First-principles data

[r2SCAN] CuAlO(AsO4) (space group No. 14), 600 K: frequency below which heat is carried in 100 nm grains (50%) = 63 cm-1, frequency below which heat is carried in 100 nm grains (90%) = 244 cm-1
[r2SCAN] KYP2O7 (space group No. 63): mean electron mass = 0.52 electron masses
[r2SCAN] BaRhZnIn2 (space group P4/mmm): colour CIELAB (L*) = 76, colour CIELAB (a*) = -2, colour CIELAB (b*) = -7, colour CIELAB (C*) = 7
[r²SCAN+rVV10] Rb2AuTaS4 (space group No. 70): hole mass (along c) = 0.93 m_e, hole mass (along a) = 1.0 m_e, hole mass (along b) = 3.4 m_e